compound; space group; theory; remark; result
LiMn2O4 (lithium manganese oxide); Imma; PBE+U; other calculations of this phase find no net moment; magnetic moment 7.0 μB/formula unit
HoZnCH; P4/nmm; r²SCAN; 4f moments left out; net magnetic moment 0.00 μB/formula unit
CoPtAl2; P2_1; GGA-PBEsol; another spin order may be lower; magnetic moment per formula unit 0.57 μB
TaBP2O9; I-4c2; r²SCAN; -; magnetic moment 0.00 μB per formula unit
Ni2OF3; Amm2; r2SCAN+U; -; magnetic moment per formula unit 0.00 μB
Sr2RuC18H18Br6; P-1; r2SCAN+rVV10; -; net moment per formula unit 0.00 μB
BaTi2AlO6; Cm; GGA-PBEsol; another spin order may be lower; magnetic moment 0.95 μB/formula unit
TiNb3S4Se4; P3m1; r2SCAN+D3(BJ)-ATM; another spin order may be lower; total magnetic moment 2.55 μB per formula unit
Pd4Ag3Hg; R-3m; r²SCAN; -; net moment 0.00 μB/formula unit
CrNiIrPt; Pmmm; r²SCAN; another spin order may be lower; net moment per formula unit 2.96 μB
Ir3Be2; I4/mmm; r²SCAN; -; total magnetic moment 0.00 μB per formula unit
Sr3CuPtO6; C2/c; GGA-PBEsol; other calculations of this phase find no net moment; magnetic moment per formula unit 1.00 μB
Cs3(NO3)I2; P2_1/m; r2SCAN+rVV10; -; net magnetic moment 0.00 μB/formula unit
CsHf12B16Bi7; P3m1; r²SCAN; the magnetic order is undecided; total magnetic moment per formula unit 0.98 μB
SrScZrN3; P2/c; r²SCAN; -; magnetic moment 0.00 μB per formula unit
FeGa2S4 (iron thiogallate); P-42m; r2SCAN+SOC; not the ground state; total magnetic moment per formula unit 4.00 μB